DFT results

With DFT (r2SCAN), we obtain for Ru<sub>2</sub>MoSi [P4/mmm] a N(E<sub>F</sub>) of 0.52 per eV per atom.

Calculations on Sc<sub>2</sub>ZnAs [Amm2] with DFT (r2SCAN) yield a N(E<sub>F</sub>) of 0.60 per eV per atom.

With DFT (r2SCAN), we obtain for Y3Pt2 [P-3m1] a N(E<sub>F</sub>) of 0.46 per eV per atom.

Calculations on Ba<sub>2</sub>La<sub>3</sub>Te<sub>6</sub> [C2/m] with r²SCAN+rVV10 yield a N(E<sub>F</sub>) of 0.34 per eV per atom.